First-principles data

LaBa3O4 (C2/m) by HISS → theoretical band gap Eg 0.00 eV
Sn2FeLiO6 (R3) by PBEsol+SOC (remark: not the ground state) → theoretical band gap Eg 0.67 eV
ordered Ta0.5Nb0.5N (P-62m) by HSE12 → theoretical band gap Eg 0.00 eV
ilmenite-type LiAsO3 (R-3) by WC → theoretical band gap Eg 3.85 eV